Fr3As (space group P63/mmc, No. 194), As_i[0], 24 atoms per supercell / r²SCAN / largest host-atom relaxation distance: 0.510 angstrom
K2BaMnV2O8 (space group P-3m1), neutral O vacancy (5-fold site), 28-atom cell / HSE06 / largest host-atom relaxation distance: 0.530 angstrom
Zr2Ru12Si7 (space group P-6, No. 174), Zr_i[0], 42 atoms per supercell / r²SCAN / largest host-atom relaxation distance: 2.658 angstrom